Computed values

| compound | space group | theory | result |
|---|---|---|---|
| SrLa4Se5 | C2/m | r²SCAN+rVV10 | unscreened Drude plasma energy 3.68 eV; minimum principal-axis bare plasma energy ħω_p,min 2.94 eV; lowest plasmon energy 11.36 eV; solar absorptance of an opaque sample 50 %; visible light transmission (VLT) through a 10 nm film 72 %; hyperbolic bandwidth 0.00 eV |
| CuNbO3 | P2_1/c | SevenNet-0 (machine-learned potential) | formation energy -1.84 eV/atom |